GeSb$_2$Se$_3$S (R3m) was studied in HSE06, where its calculated minimum direct band gap equals 0.68 eV.
defect chalcopyrite cadmium indium telluride was studied in HSE06, where its calculated minimum direct band gap equals 1.66 eV. Experimentally, CdIn2Te4 (I-4) has a smallest direct gap of 1.25 eV (293 K, unpolarized, optical absorption).
Within HSE06, K$_3$(N$_3$)$_2$Cl (P4/mmm) is found to have a calculated minimum direct band gap of 5.19 eV.
Within HSE06, NaGe (C2/c) is found to have a calculated minimum direct band gap of 1.26 eV.